Simulation summary

Na4PaU3N8 (space group R-3m) by r2SCAN → energy above hull (E<sub>hull</sub>) 0.0 meV/atom, atomization energy per atom 5.40 eV/atom, crystal density 7.84 g cm⁻³, formation enthalpy with spin-orbit coupling -1.349 eV/atom
YSiBO5 (space group P31), at 300 K by r2SCAN → frequency at 50% cumulative lattice thermal conductivity 76 cm-1, frequency at 90% cumulative lattice thermal conductivity 430 cm-1
trigonal Li<sub>3</sub>LaBi<sub>2</sub> (space group No. 164) by r2SCAN + SOC (remark: The undoped crystal's own electrons and holes change the coefficient by 10 μV/K or more up to 10¹⁹ per cm³ at 300 K, up to 10²⁰ at 600 K and up to 10²⁰ at 900 K, and the second set's often at heavier doping and lower temperature too. Those values, of which some even have their sign reversed, hang on the overlap, and on giving electrons and holes the same relaxation time. r2SCAN can close a real gap. HSE06 gives these bands no gap) → σ/τ at zero doping and T = 300 K 2.1 ×10¹⁸ per Ω m s, σ/τ at zero doping and T = 600 K 5.5 ×10¹⁸ per Ω m s, σ/τ at zero doping and T = 900 K 10 ×10¹⁸ per Ω m s
cubic Cu<sub>3</sub>SbF<sub>12</sub> (space group No. 229) by r2SCAN → bulk modulus K 92 GPa
orthorhombic Sr<sub>8</sub>Rh<sub>3</sub>Ag<sub>2</sub> (space group No. 65) by r2SCAN → Fermi-level DOS projected onto Sr 4d orbitals (per eV per Sr atom) 0.38, Fermi-level DOS projected onto Rh 4d orbitals (per eV per Rh atom) 0.29, Fermi-level DOS projected onto Ag 4d orbitals (per eV per Ag atom) 0.009
monoclinic Sr<sub>2</sub>CrNbO<sub>6</sub> (space group No. 12) by r2SCAN+U → crystal density 5.63 g cm⁻³
orthorhombic NaV<sub>2</sub>O<sub>5</sub> (space group No. 31) by r2SCAN+U → mean atoms-in-molecules (AIM) charge on Na 0.90 e, mean atoms-in-molecules (AIM) charge on V 2.22 e, mean atoms-in-molecules (AIM) charge on O -1.07 e
thortveitite-type Lu<sub>2</sub>Si<sub>2</sub>O<sub>7</sub> (110)/orthorhombic Sr<sub>3</sub>P<sub>4</sub> (100) interface by r2SCAN+rVV10 → shortest nearest-neighbor distance across the interface 2.52 Å
orthorhombic BaSrSn (space group No. 62) by r2SCAN → energy above hull (E<sub>hull</sub>) 73 meV/atom, atomization energy per atom 3.08 eV/atom, crystal density 4.62 g cm⁻³, formation enthalpy with spin-orbit coupling -0.720 eV/atom
tetragonal LaSc<sub>2</sub>Al (space group No. 123) by r2SCAN → heat of formation -0.20 eV/atom
orthorhombic K<sub>3</sub>AuI<sub>2</sub> (space group No. 71) by HSE06 → calculated E<sub>g</sub>^dir 3.99 eV, calculated band gap in the presence of spin-orbit coupling 3.90 eV, calculated minimum direct band gap with spin-orbit coupling 3.91 eV
rutile SnO<sub>2</sub> (space group No. 136), O-site N (NO) by r2SCAN with HSE06 band edges (remark: further charges may be stable) → acceptor level (0/1−) above E<sub>v</sub> 2.54 eV, acceptor level (0/1−) below E<sub>c</sub> 0.30 eV
Ni3Mo2N4 (space group P-1) by r2SCAN → crystal density 8.13 g cm⁻³, energy relative to competing phases 62 meV/atom, atomization energy per atom 5.16 eV/atom, N(E<sub>F</sub>) 0.22 per eV per atom
orthorhombic RbAgO<sub>2</sub> (space group No. 63) by r2SCAN → net magnetization 0.00 μ_B/atom
monoclinic Tl<sub>2</sub>CuAsO<sub>4</sub> (space group No. 4) by r2SCAN shifted to the HSE06 gap → E<sub>onset</sub> (direct absorption, α = 1/μm) 3.28 eV, calculated absorption threshold measured from the band-gap energy 0.41 eV, E<sub>onset</sub> (direct absorption, α = 10/μm) 3.64 eV, coefficient of direct absorption for 589 nm light 0.00 per μm, ideal PCE at 0.5 μm absorber thickness (direct transitions only) 1.9 %
chalcopyrite MgSiAs<sub>2</sub> (space group No. 122), -3% biaxial strain in the (001) plane by PBEsol (remark: without LO-TO splitting) → highest-frequency Γ mode without LO–TO splitting 394 cm-1
NaLiNb2Se4 (space group P-3m1) by r2SCAN → bulk modulus K 71 GPa
La3Pt5Zn6 (space group Pmmn) by r2SCAN → D(E<sub>F</sub>) 0.54 per eV per atom
hexagonal Ni<sub>2</sub>TiGa (space group No. 194) by r2SCAN → D(E<sub>F</sub>) 0.28 per eV per atom
triclinic K<sub>2</sub>CoCr<sub>4</sub>O<sub>14</sub>·2H<sub>2</sub>O (space group No. 2) by r2SCAN+U → magnitude of C<sub>Q</sub>(Co) 98.6 MHz, frequency of the uppermost Co NQR line 20.8 MHz
trigonal ordered Mg<sub>0.5</sub>Hg<sub>0.5</sub>S (space group No. 156), Hg-site Li (LiHg) by r2SCAN with HSE06 band edges → transition level (1+/1−) above E<sub>v</sub> 0.41 eV, transition level (1+/1−) below E<sub>c</sub> 1.31 eV
patronite VS<sub>4</sub> (space group No. 15) by r2SCAN+rVV10 → electron effective mass along [001] 1.9 mₑ, electron effective mass m<sub>e</sub>* along the b direction 14 mₑ, electron effective mass perpendicular to the bc plane 22 mₑ
YAg2GaS4 (space group P1), F on S's site, site 1a at 0.88 0.36 0.27 by r2SCAN with HSE06 band edges → transition level (1+/1−) above E<sub>v</sub> 1.29 eV, transition level (1+/1−) below E<sub>c</sub> 0.47 eV
ZnGa2Te3Se (space group P1) by r2SCAN + SOC → valence-band Δ<sub>SO</sub> 0.74 eV, spin splitting ΔE<sub>VB</sub> 6 meV, k-linear spin-splitting coefficient of the valence band 0.29 eV Å, SOC-induced conduction-band spin splitting 11 meV, k-linear conduction-band spin-splitting coefficient 0.44 eV Å